We ran r2SCAN on tetragonal Rh4Zn3Ge in No. 123 and found that its EFG tensor eigenvalue V_zz for Rh is 2.67 ×10²¹ V/m², its electric field gradient asymmetry η at the rhodium nucleus is 0.86, its EFG tensor eigenvalue V_zz for Ge is 0.58 ×10²¹ V/m², its electric field gradient asymmetry η at the germanium nucleus is 0.00, its magnitude of C_Q(Ge) is 2.73 MHz and its Ge NQR frequency ν_NQR (highest line) is 0.456 MHz.
When the (10-11) rhombohedral MgFeScO4 surface in No. 160 is calculated with r2SCAN+U, the E_surf is 1.21 J/m2.
When the (010) double perovskite Sr2DyRuO6 surface (O termination above O and Sr) is calculated with r2SCAN (remark: 4f levels left out), the E − E_VBM of occupied surface states is 0.24 eV and the mean in-plane tensile surface stress is 0.4 N/m.
When monoclinic Re2MoS4SeTe in No. 8 is calculated with HSE06+D3(BJ), the theoretical electronic band gap is 0.69 eV.